Computed values

1. I4/mcm Ta2Ni(101) on Pnma CaH2(011): r2SCAN+rVV10 minimum atom–atom distance between film and substrate 1.90 Å, interface dipole Δ 2.16 eV
2. orthorhombic ZrGe$_{2}$(010)/cubic LaP(100) junction: r2SCAN+rVV10 minimum atom–atom distance between film and substrate 2.44 Å, interface dipole Δ 0.833 eV